Computed values

a Cr₂AlC(0001) contact to cubic ZnS(110), fit 3 was studied in r2SCAN+rVV10 with HSE06 band edges (remark: this method failed a lab check: a barrier's change between two metals on one substrate), where its ΦBn equals 0.985 eV and its ΦBp equals 2.42 eV.
Within r2SCAN+rVV10 with HSE06 band edges, a PtTe₂(0001) contact to AcBr₃(10-10) (remark: this method failed a lab check: a barrier's change between two metals on one substrate) is found to have a ΦBn of 1.67 eV and a ΦBp of 3.26 eV.
Within r2SCAN with HSE06 band edges, the PdIn/SiGe(001) interface (remark: this method failed its lab check) is found to have a ΦBn of 0.77 eV and a ΦBp of 0.26 eV.
the NiGe/diamond(111) interface was studied in r2SCAN with HSE06 band edges (remark: this method failed its lab check), where its ΦBn equals 4.33 eV and its ΦBp equals 0.96 eV.
a BaPd(010) contact to SrCaGe(001) was studied in r2SCAN+rVV10 with HSE06 band edges (remark: this method failed a lab check: a barrier's change between two metals on one substrate), where its ΦBn equals 0.46 eV and its ΦBp equals 0.40 eV.
Within r2SCAN+rVV10 with HSE06 band edges, ML ZrSe₂ contacted by 1T-TaS₂ (remark: this method failed a lab check: a barrier's change between two contacts, against spectra) is found to have a ΦBn of 0.373 eV and a ΦBp of 0.67 eV.
ML WSSe (Se side down) contacted by Co(0001) was studied in r2SCAN+rVV10 with HSE06 band edges (remark: this method failed a lab check: a barrier's change between two contacts, against spectra), where its ΦBn equals 0.881 eV and its ΦBp equals 1.05 eV.
Within r2SCAN+rVV10 with HSE06 band edges, Im-3m Nb(100) on R-3 CaPdF6(11-20), fit 2 (remark: this method failed a lab check: a barrier's change between two metals on one substrate) is found to have a ΦBn of 0.554 eV and a ΦBp of 3.88 eV.
Zr2Cu on InGaAs2(110) was studied in r2SCAN with HSE06 band edges (remark: this method failed its lab check), where its ΦBn equals 0.02 eV and its ΦBp equals 0.50 eV.
Within r2SCAN+rVV10 with HSE06 band edges, a Mo₃Ge(100) contact to MgSe(100) (remark: this method failed a lab check: a barrier's change between two metals on one substrate) is found to have a ΦBn of 0.51 eV and a ΦBp of 2.03 eV.
Sr-ended SrHfO₃(101) (orthorhombic perovskite structure) with a Ta(110) overlayer was studied in r2SCAN+rVV10 with HSE06 band edges, where its ΦBn equals 1.24 eV.
ML PtTe₂ contacted by HfSiS was studied in r2SCAN+rVV10 with HSE06 band edges (remark: this method failed a lab check: a barrier's change between two contacts, against spectra), where its ΦBn equals 0.82 eV and its ΦBp equals -0.169 eV.
Fd-3m LaRh2(110) on Fm-3m CeO2(110) was studied in r2SCAN+rVV10 with HSE06 band edges (remark: this method failed a lab check: a barrier's change between two metals on one substrate), where its ΦBn equals 0.727 eV and its ΦBp equals 2.75 eV.
Within r2SCAN+rVV10 with HSE06 band edges, a MoP(0001) contact to MgNb₂O₆(100) (remark: this method failed a lab check: a barrier's change between two metals on one substrate) is found to have a ΦBn of 0.52 eV and a ΦBp of 4.66 eV.
Within r2SCAN+rVV10 with HSE06 band edges, a Pt(110) contact to LaAsTe(001) (remark: this method failed a lab check: a barrier's change between two metals on one substrate) is found to have a ΦBn of 0.0358 eV and a ΦBp of 0.419 eV.
Within r2SCAN+rVV10 with HSE06 band edges, a TiAl₃(001) contact to ThS₂(100) (remark: this method failed a lab check: a barrier's change between two metals on one substrate) is found to have a ΦBn of -0.24 eV and a ΦBp of 1.89 eV.
a Pd₂B(110) contact to FeAs₂(001), fit 3 was studied in r2SCAN+rVV10 with HSE06 band edges (remark: this method failed a lab check: a barrier's change between two metals on one substrate), where its ΦBn equals 0.716 eV and its ΦBp equals 0.607 eV.
Within r2SCAN with HSE06 band edges, HfN on H-terminated diamond(111) (remark: this method failed its lab check) is found to have a ΦBn of 4.26 eV and a ΦBp of 1.04 eV.
the Ir/ZnS(110) interface was studied in r2SCAN with HSE06 band edges (remark: this method failed a lab check: a barrier's change between two contacts on one III–V crystal; this method failed a lab check: a barrier's change between two nitrides or other such compounds on Si or Ge), where its ΦBn equals 1.29 eV and its ΦBp equals 2.07 eV.
a Rh(100) contact to NaYS₂(10-14), fit 3 was studied in r2SCAN+rVV10 with HSE06 band edges (remark: this method failed a lab check: a barrier's change between two metals on one substrate), where its ΦBn equals 0.601 eV and its ΦBp equals 2.58 eV.
Within r2SCAN+rVV10 with HSE06 band edges, Al₂O₃(01−12) (corundum structure) with a TiAl(101) overlayer is found to have a ΦBn of 3.46 eV.
a LaRh₂(111) contact to MgB₉N(0001) was studied in r2SCAN+rVV10 with HSE06 band edges (remark: this method failed a lab check: a barrier's change between two metals on one substrate), where its ΦBn equals 1.27 eV and its ΦBp equals 1.08 eV.
Within r2SCAN with HSE06 band edges, the SrSi/Ga₂AsSb(110) interface (remark: this method failed its lab check) is found to have a ΦBn of 0.07 eV and a ΦBp of 0.34 eV.
Within r2SCAN with HSE06 band edges, the Nb₃Sn/AlGaN₂(000-1) interface (remark: this method failed its lab check) is found to have a ΦBn of 1.09 eV and a ΦBp of 3.09 eV.
a ScPt₃(100) contact to MgO(100) was studied in r2SCAN+rVV10 with HSE06 band edges (remark: this method failed a lab check: a barrier's change between two metals on one substrate), where its ΦBn equals 4.23 eV and its ΦBp equals 2.47 eV.
the YIr₂/Si(111) interface was studied in r2SCAN with HSE06 band edges (remark: this method failed its lab check), where its ΦBn equals 0.56 eV and its ΦBp equals 0.56 eV.
a MoC(11-20) contact to AgAlTe₂(101) was studied in r2SCAN+rVV10 with HSE06 band edges (remark: this method failed a lab check: a barrier's change between two metals on one substrate), where its ΦBn equals 1.20 eV and its ΦBp equals 0.767 eV.
ML ZrS₂ contacted by MoSi₂(110) was studied in r2SCAN+rVV10 with HSE06 band edges (remark: this method failed a lab check: a barrier's change between two contacts, against spectra), where its ΦBn equals 0.351 eV and its ΦBp equals 1.64 eV.
the RuGa/diamond(001) interface was studied in r2SCAN with HSE06 band edges (remark: this method failed its lab check), where its ΦBn equals 4.51 eV and its ΦBp equals 0.79 eV.
a RuAl(110) contact to MoO₃(100) was studied in r2SCAN+rVV10 with HSE06 band edges (remark: this method failed a lab check: a barrier's change between two metals on one substrate), where its ΦBn equals 0.20 eV and its ΦBp equals 3.00 eV.
Within r2SCAN+rVV10 with HSE06 band edges, a SrNbO₃(010) contact to SrTiO₃(100) (remark: this method failed a lab check: a barrier's change between two metals on one substrate) is found to have a ΦBn of 0.191 eV and a ΦBp of 3.14 eV.
a Cu₂GeTe₃(010) contact to La₂Pd₂O₅(100) was studied in r2SCAN+rVV10 with HSE06 band edges (remark: this method failed a lab check: a barrier's change between two metals on one substrate), where its ΦBn equals 1.21 eV and its ΦBp equals 1.65 eV.